PBEsol on HSE06 bands + spin-orbit coupling run on TeSe5 in C2, holes (remark: The mobility isn't shown to be converged with the carriers' mesh of wavevectors; Its two meshes differ by a factor of 1.5 or more, so the mobility and what follows from it may be far off; The power factor isn't converged with the carriers' mesh of wavevectors) finished: effective DOS at 300 K = 3.4 ×10¹⁹ per cm³, modeled Seebeck coefficient at a carrier concentration of 1 × 10¹⁸ cm⁻³ and 300 K = 430 uV/K, modeled maximum power factor at 300 K = 16 μW/(cm K²), optical permittivity ε_opt = 12.5, static dielectric constant = 15.4, highest phonon energy ħω_max = 30 meV